Crystal, Space group, Theory, Result
lithium niobium carbide Li2Nb5C3, R-3m, r²SCAN+rVV10, formation enthalpy -0.27 eV/atom
Ni3OF5, P21, r²SCAN+U, magnetization M 0.00 μ_B/atom
SrB2Se6, Cmce, r²SCAN+rVV10, compression modulus 29 GPa
Ra3SeS2, P-3m1, r²SCAN+rVV10, NN Ra–S separation 3.30 angstrom; NN Ra–Se separation 3.38 angstrom